Q: What does DFT (r2SCAN) give for Ga$_{2}$AuSrGe in #44?
A: The magnitude of C$_{Q}$(Ge) is 34.9 MHz and the highest ν$_{NQR}$(Ge) is 5.81 MHz.

Q: What does DFT (r2SCAN) give for PbSbO2At in Cmcm?
A: The Pb 6s orbital occupancy per atom is 1.9, the centre of gravity of the occupied Pb 6s states with respect to the top of the valence band is -6.92 eV, the Pb 6p orbital occupancy per atom is 1.1, the centre of gravity of the occupied Pb 6p states with respect to the top of the valence band is -3.42 eV, the Sb 5s orbital occupancy per atom is 1.6 and the centre of gravity of the occupied Sb 5s states with respect to the top of the valence band is -7.05 eV.

Task: estimate the DFT (r2SCAN) result for Ga$_{6}$InP$_{4}$Sb$_{3}$ in #8.
Answer: frequency of the lowest Γ-point optical mode (negative values denote imaginary frequencies) 39.69 cm^-1

Q: What does DFT (r2SCAN) give for InIrCa$_{2}$N in #123?
A: The unscreened plasma energy of the conduction electrons is 5.64 eV, the smallest principal value of unscreened ħω_p is 5.29 eV, the lowest-energy plasmon is 8.65 eV, the plasmonic quality factor −ε$_{1}$/ε$_{2}$ at 633 nm is 0.75, the absorptance averaged over the solar spectrum in the opaque limit is 36 % and the luminous transmittance T$_{lum}$ for a 10 nm thin film is 39 %.

Q: What does rVV10 give for GdHBr$_{2}$ in #194?
A: The bulk modulus K is 31 GPa.

Task: estimate the r²SCAN+rVV10 with HSE06 band edges result for the CsICl$_{2}$(01$\bar{1}$2)/BaCu$_{2}$O$_{2}$(112) interface.
Answer: valence band offset of CsICl$_{2}$ with respect to BaCu$_{2}$O$_{2}$ -0.00595 eV and conduction band offset of CsICl$_{2}$ with respect to BaCu$_{2}$O$_{2}$ 0.616 eV

Task: estimate the r²SCAN+rVV10 result for Y$_{2}$Se$_{2}$S in #71.
Answer: Y rms displacement from equilibrium along a, ⟨u_a²⟩^(1/2), at 298 K 0.084 Å, rms vibrational amplitude of Y in the b direction at 298 K 0.092 Å, square root of the c-axis mean-square displacement (MSD) of Y at 298 K 0.096 Å, Se rms displacement from equilibrium along a, ⟨u_a²⟩^(1/2), at 298 K 0.094 Å, rms vibrational amplitude of Se in the b direction at 298 K 0.082 Å and square root of the c-axis mean-square displacement (MSD) of Se at 298 K 0.100 Å

Q: What does DFT (r2SCAN) give for GaInAg$_{2}$Ba in #44?
A: The second-order elastic constant C$_{11}$ is 88.5 GPa, the second-order elastic constant C$_{12}$ is 21.6 GPa, the second-order elastic constant C$_{13}$ is 43.3 GPa, the second-order elastic constant C$_{22}$ is 87.0 GPa, the second-order elastic constant C$_{23}$ is 46.6 GPa and the second-order elastic constant C$_{33}$ is 71.6 GPa.

Task: estimate the DFT (r2SCAN) result for La2YRh in Pnma.
Answer: resistivity × MFP, worst axis 35.3 ×10⁻¹⁶ Ω m² and spin polarisation of the current 3 %

Task: estimate the hybrid DFT (HSE06) result for the neutral point defect Re$_{\mathrm{i}}$ in ReRb$_{2}$Br$_{6}$ in #225 (36-atom simulation cell) (remark: not the ground state; doubtful).
Answer: calculated maximum bandgap in the neighbourhood of the Fermi energy 1.679 eV, calculated gap between the highest occupied and lowest unoccupied levels 0.880 eV, M$_{tot}$ per cell 3 μ_B and highest spin magnetic moment among all atomic sites 2.619 μ_B

Task: estimate the DFT (r2SCAN) result for SnPdMg$_{5}$ in #123.
Answer: position of the reflectivity dip 630 nm and minimum reflectance of the dip 49 %

Task: estimate the r²SCAN+rVV10 result for CrO$_{2}$(100) on a TiO$_{2}$(100) [P4$_{2}$/mnm] substrate (remark: this method failed a lab check: work of separation).
Answer: work of interfacial separation 2.55 J/m²